| compound | space group | method | volume [Å³/atom] |
|---|---|---|---|
| ScGaO3 | P63/mmc | r2SCAN meta-GGA | 11.0 |
| SrBe2P2 | I4/mmm | HSE03 | 16.7 |
| TiRu3CN3 | P3m1 | r2SCAN meta-GGA | 10.3 |
| Fe2IrZn | P4/mmm | HSE06 hybrid DFT | 13.3 |